Simulation summary

With PBEsol with the coupling to phonons, we obtain for Al2Pt3Sr in No. 191 an electronic specific heat coefficient γ of 4.70 mJ/(mol K²). Calculations on Pt3PbP in P4mm with PBEsol with the coupling to phonons yield an electronic specific heat coefficient γ of 18.07 mJ/(mol K²). Calculations on AuAgRa2 in No. 38 with PBEsol with the coupling to phonons yield an electronic specific heat coefficient γ of 8.05 mJ/(mol K²). With PBEsol with the coupling to phonons, we obtain for Mo4SiP in No. 124 an electronic specific heat coefficient γ of 16.05 mJ/(mol K²). Calculations on ThPo in No. 221 with PBEsol with the coupling to phonons yield an electronic specific heat coefficient γ of 2.54 mJ/(mol K²). Calculations on Cu2BaGe2 in No. 139 with PBEsol with the coupling to phonons yield an electronic specific heat coefficient γ of 6.86 mJ/(mol K²). With PBEsol with the coupling to phonons, we obtain for MoH2 in Fm-3m an electronic specific heat coefficient γ of 5.21 mJ/(mol K²). With PBEsol with the coupling to phonons, we obtain for Ba2Mg3Cd in R-3m an electronic specific heat coefficient γ of 33.33 mJ/(mol K²). Calculations on Al2Au2Th in No. 129 with PBEsol with the coupling to phonons yield an electronic specific heat coefficient γ of 6.32 mJ/(mol K²). With PBEsol with the coupling to phonons, we obtain for SnRuZrLi in No. 216 an electronic specific heat coefficient γ of 22.79 mJ/(mol K²). Calculations on In2IrBa in No. 63 with PBEsol with the coupling to phonons yield an electronic specific heat coefficient γ of 5.93 mJ/(mol K²). With PBEsol with the coupling to phonons, we obtain for Zr3Ge in No. 223 an electronic specific heat coefficient γ of 28.61 mJ/(mol K²). With PBEsol with the coupling to phonons, we obtain for PtCaH3 in No. 221 an electronic specific heat coefficient γ of 2.10 mJ/(mol K²). Calculations on HfTcSb in I4/mmm with PBEsol with the coupling to phonons yield an electronic specific heat coefficient γ of 5.43 mJ/(mol K²). With PBEsol with the coupling to phonons, we obtain for Y2HfN3 in Immm an electronic specific heat coefficient γ of 3.43 mJ/(mol K²). With PBEsol with the coupling to phonons, we obtain for NaK in No. 194 an electronic specific heat coefficient γ of 3.52 mJ/(mol K²). Calculations on Rh3Lu2Ge in No. 166 with PBEsol with the coupling to phonons yield an electronic specific heat coefficient γ of 14.13 mJ/(mol K²).